Computed values

PBEsol run on MgZnAl8Hf2N12 in Cm finished: conventional cell volume (48 atoms) = 547.1 Å³
MACE-MPA-0 (machine-learned potential) run on cubic Bi2Ge2O7 in No. 227 finished: volume of the conventional unit cell = 1078 Å³, number of formula units Z = 8, volume per atom = 12.25 Å³
r2SCAN run on orthorhombic SrCu5P3 in No. 63 finished: volume of the conventional unit cell = 542.9 Å³, number of atoms in the cell = 36, volume per atom = 15.08 Å³
r2SCAN run on L11 PdAg in R-3m finished: volume of the conventional unit cell (hexagonal axes) = 95.70 Å³, number of formula units Z = 3
r2SCAN run on orthorhombic LaRu2IrSi2 in No. 65 finished: unit cell volume (Z = 2) = 200.2 Å³
r²SCAN+D4 run on trigonal BaLuO6Cl in No. 149 finished: volume of the conventional unit cell = 131.7 Å³, number of formula units Z = 1, volume per atom = 14.64 Å³
LDA run on tetragonal Sc2ZrIn in No. 123 finished: unit cell volume (4 atoms) = 85.82 Å³
r2SCAN run on orthorhombic ScCo2Pt in No. 59 finished: conventional cell volume (Z = 2) = 118.2 Å³, volume per atom = 14.77 Å³